First-principles data

1. Ge$_{2}$WF$_{8}$ (P-1, triclinic): r2SCAN+U+rVV10 Ge 4s orbital occupancy per atom 1.7, centre of gravity of the occupied Ge 4s states with respect to the top of the valence band -5.05 eV, Ge 4p orbital occupancy per atom 0.9, centre of gravity of the occupied Ge 4p states with respect to the top of the valence band -4.85 eV, W 5d orbital occupancy per atom 3.3, centre of gravity of the occupied W 5d states with respect to the top of the valence band -3.99 eV
2. I-42m Cu2WS4(001) on Fd-3m Ge(110), fit 2: r2SCAN+rVV10 work of separation W$_{sep}$ 0.362 J/m2, shortest interatomic distance across the interface 2.42 Å, interface dipole barrier -0.0471 eV
3. CsAlBP2O8(OH) (P21/c): r2SCAN hole effective mass at 2 degrees from the crystallographic c direction 4.4 mₑ, m$_{h}$* along b 35 mₑ
4. LaMgNi$_{2}$Ga$_{2}$ (P-3m1, trigonal), at 6 GPa: r2SCAN softest optical mode frequency at q = 0 (negative if unstable) 102.7 cm-1
5. ordered Ba$_{0.5}$Sr$_{0.5}$O$_{2}$ (Cmmm, orthorhombic): HSE06 calculated bandgap energy 4.23 eV
6. cubic ZrRu (110) deposited on orthorhombic BaGeO$_{3}$ (001): r2SCAN+rVV10 with HSE06 band edges (remark: this method failed a lab check: a barrier's change between two metals on one substrate) n-type Schottky barrier 0.21 eV, p-type Schottky barrier 5.29 eV
7. ordered In$_{1.75}$Ga$_{0.25}$Bi (C2/m, monoclinic): r2SCAN+rVV10 In 5s orbital occupancy per atom 1.3, occupied In 5s band centre relative to E$_{F}$ -4.86 eV, In 5p orbital occupancy per atom 1.7, Ga 4s orbital occupancy per atom 1.3, occupied Ga 4s band centre relative to E$_{F}$ -6.10 eV, Ga 4p orbital occupancy per atom 1.9
8. InGaGe2Te (Imma), (101) surface: r2SCAN+rVV10 workfunction 4.50 eV
9. Sr$_{2}$CuZn$_{2}$P$_{3}$ (P6$_{3}$/mmc, hexagonal): r2SCAN+SOC (remark: The undoped crystal's own electrons and holes change the coefficient by 10 μV/K or more up to 10¹⁹ per cm³ at 600 K and up to 10²⁰ at 900 K, and the second set's often at heavier doping and lower temperature too. Those values hang on the gap, and on giving electrons and holes the same relaxation time. r2SCAN usually makes a gap too narrow. HSE06 gives these bands a gap of 0.81 eV) S$_{undoped}$(300 K) with DOS scattering 340 uV/K, S$_{undoped}$(600 K) with DOS scattering 215 uV/K, S$_{undoped}$(900 K) with DOS scattering 195 uV/K
10. Mg$_{2}$CuZn (P4/mmm, tetragonal): r2SCAN V$_{zz}$(Mg) 0.08 ×10²¹ V/m², Mg-site field-gradient asymmetry parameter 0.00, absolute value of the nuclear quadrupole coupling constant of magnesium 0.402 MHz, maximum magnesium nuclear quadrupole resonance (NQR) frequency 0.121 MHz, V$_{zz}$(Cu) 0.64 ×10²¹ V/m², Cu-site field-gradient asymmetry parameter 0.00
11. CsFeF$_{4}$ (Pmma, orthorhombic): r2SCAN+U electron effective mass m$_{e}$* along the b direction 41 mₑ, electron effective mass m$_{e}$* along the a direction 43 mₑ
12. Ga$_{2}$GeS (I-42d, tetragonal): PET-MAD-S 1.6 (machine-learned potential) mean atomic volume 22.1 Å³ per atom